SbO2F (P21/c) | DFT-r2SCAN | theoretical density: 5.73 g/cm3 | E_compound − E_competing phases: -17 meV per atom | cohesion energy: 4.00 eV/atom